compound; space group; system; theory; result
Ir₂PdIn₂Ga; I4mm; -; MS0; "density of states N(E) averaged over approximately EF ± 0.4 eV 0.245 states/eV per atom; mixing enthalpy with respect to P4/mmm Ir₂PdGa₃ and P4/mmm Ir₂PdIn₃ 35.94 meV atom⁻¹"
MnFeAl₄(101) surface; P4/mmm; terminated by 2 Al, with MnFe beneath; r²SCAN; sphere-integrated magnetisation of the outermost manganese atoms 3.64 μ_B
BaScMgBi₂; I4̄m2; -; r2SCAN+rVV10; "average Bader volume of Ba 31.2 Å^3; average Bader volume of Sc 15.1 Å^3; average Bader volume of Mg 8.3 Å^3; average Bader volume of Bi 52.6 Å^3"
Cs₃AlTe₃; P2₁/c; -; r2SCAN+rVV10; "Cs RMS displacement per axis at 298 K 0.196 Å; Al RMS displacement per axis at 298 K 0.147 Å; Te RMS displacement per axis at 298 K 0.168 Å"
YSc₂ZrSb₂; I4mm; -; r²SCAN; enthalpy of formation -0.85 eV atom⁻¹
TaV₂N₃; R32; -; PET-MAD-S 1.6 (machine-learned potential); bulk modulus B0 298 GPa
MnNiSi₂; P2₁; -; r²SCAN; "density ρ 6.26 g/cm^3; energy relative to competing phases 29 meV atom⁻¹; cohesion energy 4.69 eV atom⁻¹; density of states at the Fermi energy 0.18 per eV per atom"
Ti2V2Al; C2/m; -; r²SCAN; "NN V–V separation 2.60 Å; nearest-neighbour bond length d(Ti–V) 2.63 Å; nearest-neighbour bond length d(V–Al) 2.74 Å"
Ag₂CdGeSe₃Te; Cm; +1.6% (010) biaxial strain; GGA-PBEsol; softest optical mode frequency at q = 0 (negative if unstable) 29.51 cm⁻¹
Mg2Pd3Zn3; Pmmm; -; r²SCAN; "bandwidth of hyperbolic dispersion 0.00 eV; average interband ε₂ between 800 and 2500 nm 27"
BiNbO₄; P1̄; substitutional tin impurity at the bismuth site (Sn_{Bi}), 2i site at (0.22, 0.17, 0.13); r2SCAN with HSE06 band edges; emission FWHM at 300 K for hole capture in charge state -1 0.59 eV
ZnMnWO6; P42nm; -; r2SCAN+U; "hydrostatic pressure coefficient of the energy gap 20.1 meV/GPa; theoretical band-gap deformation potential dE_g/d ln V -4.23 eV; theoretical dE_g^dir/d ln V -4.23 eV; volume dependence of the magnetic moment, ∂ln m/∂ln V 0.54; B 211 GPa"
Ca₁₁AlP₉; Iba2; -; r2SCAN+SOC; "SOC-induced valence-band spin splitting 0.00 meV; energy separation of the spin-split conduction bands 1 meV"
CdGaIO₆; P3̄1c; -; r²SCAN; theoretical energy gap 2.30 eV
Y2Zr24O51; Pmm2; -; r2SCAN shifted to the HSE06 gap; "E_onset (direct absorption, α = 1/μm) 5.37 eV; theoretical absorption onset relative to the band gap 1.41 eV; E_onset (direct absorption, α = 10/μm) 5.75 eV; direct absorption coefficient at 589 nm 0.00 per μm; limiting efficiency of a 0.5-micrometre-thick solar cell based on the direct absorption spectrum 0.0 %"
MgGa2Te4; P-42m; -; r2SCAN+rVV10; "maximum phonon wavenumber 285 cm⁻¹; maximum ωLO(Γ) 285 cm⁻¹; mean phonon frequency 137 cm⁻¹; first-moment Debye temperature 264 K; width of the widest forbidden frequency range between phonon bands 21 cm⁻¹; ZPE 25.6 meV atom⁻¹"
RbTaSi3O9; P-6c2; -; r²SCAN; "electric field gradient (EFG) Vzz at rubidium nuclei 4.82 ×10²¹ V/m²; η of the EFG at Rb 0.00; magnitude of the Rb quadrupole coupling constant 15.5 MHz; position of the highest-frequency peak in the rubidium NQR spectrum 7.77 MHz; electric field gradient (EFG) Vzz at tantalum nuclei -7.20 ×10²¹ V/m²; η of the EFG at Ta 0.00"
SrNiSi₂O₆; C2/c; T = 300 K; r2SCAN+U; "ω at 50% κph accumulation (100 nm grains) 101 cm⁻¹; ω at 90% κph accumulation (100 nm grains) 366 cm⁻¹"
Ni4B2S6O25; P-3; -; r2SCAN+U; "phonon mean free path at 50% cumulative lattice thermal conductivity at 300 K (BTE, r2SCAN+U) 49.3 nm; 4-phonon to total scattering rate ratio τ_4ph⁻¹/τ_tot⁻¹ for heat-carrying modes (phonon BTE, r2SCAN+U, 300 K) 16.9 %"
Si₃GeN₄O₂; P1; -; GGA-PBEsol; atomic volume 11.8 Å³ per atom
Ti₆RhAu; Pm3̄; -; r²SCAN; "Ti 3d projected DOS at the Fermi level (states/eV per Ti atom) 0.86; Rh 4d projected DOS at the Fermi level (states/eV per Rh atom) 0.27; Au 5d projected DOS at the Fermi level (states/eV per Au atom) 0.087"
BaSrTiSe4; P21/m; -; r2SCAN+SOC; r2SCAN+SOC band gap 2.05 eV
AgCrSnCl₆; P312; -; r2SCAN+U+rVV10; "electric field gradient (EFG) Vzz at silver nuclei 2.08 ×10²¹ V/m²; η of the EFG at Ag 0.00; electric field gradient (EFG) Vzz at chromium nuclei -0.149 ×10²¹ V/m²; η of the EFG at Cr 0.15; magnitude of the Cr quadrupole coupling constant 0.539 MHz; position of the highest-frequency peak in the chromium NQR spectrum 0.270 MHz"
Ga₂TeS₄; I4/m; -; r2SCAN+rVV10 and r2SCAN; "electron Fröhlich coupling constant 0.958; binding energy of the electron polaron 31 meV; electron polaron effective mass 0.43 m_e; Frohlich coupling strength for holes 1.53; hole polaron stabilization energy 50 meV; m* (hole polaron) 1.2 m_e"